Computed values

| Formula | Space group | System | Theory | Remark | Result |
|---|---|---|---|---|---|
| L12 Fe₃Pt | Pm3̄m, No. 221 | [110] axis strained uniaxially by +3% | DFT (PBEsol) | doubtful: the cells may differ in a second way, such as a distortion that only some of them made, so their differences needn't come from the stated change | electronic density of states near the Fermi level (within about 0.2 eV) 1.059 states/eV per atom |
| sodium magnesium nickel oxide Na₄MgNi₄O₁₀ | P1, No. 1 | - | r²SCAN+U | - | energy above the ground-state hull 11 meV per atom; mass per unit volume 4.39 g cm⁻³ |
| actinium scandium indium sulfide Ac₂ScInS₆ | P2₁/c, No. 14 | - | DFT (r2SCAN) | - | mean net atomic charge of Sc from Bader analysis 1.87 e; mean net atomic charge of In from Bader analysis 1.47 e; mean net atomic charge of Ac from Bader analysis 2.13 e; mean net atomic charge of S from Bader analysis -1.27 e |
| TiV3C | Pnma | - | DFT (r2SCAN) | - | 450 nm reflectance 52 %; 550 nm reflectance 52 %; 633 nm reflectance 56 %; 650 nm reflectance 56 % |